Calculated properties

Formula & Space group & Functional & Result \\
\hline
LaMgGa3 & Cmcm & DFT-r2SCAN & hull distance 13 meV per atom; cohesive energy per atom 3.39 eV/atom; electronic DOS g(E$_{F}$) 0.45 per eV per atom; band-structure Sommerfeld coefficient γ$_{band}$ 5.30 mJ/(mol K²); density 5.49 g/cc \\
BaIrZn$_{2}$Ga & P4/mmm, no. 123 & DFT-r2SCAN & hull distance 0.0 meV per atom; cohesive energy per atom 3.51 eV/atom; electronic DOS g(E$_{F}$) 0.28 per eV per atom; band-structure Sommerfeld coefficient γ$_{band}$ 3.30 mJ/(mol K²); density 7.66 g/cc; ΔE$_{f}$ with SOC -0.517 eV/atom \\
V$_{3}$W$_{2}$C$_{2}$N$_{3}$ & R3m, no. 160 & PBEsol+DMFT & electronic heat capacity coefficient 21.84 mJ/(mol K²) \\
HfTiPt$_{6}$ & P4/mmm, no. 123 & DFT-r2SCAN & hull distance 9 meV per atom; cohesive energy per atom 6.67 eV/atom; electronic DOS g(E$_{F}$) 0.14 per eV per atom; band-structure Sommerfeld coefficient γ$_{band}$ 2.56 mJ/(mol K²); density 18.6 g/cc; ΔE$_{f}$ with SOC -1.004 eV/atom \\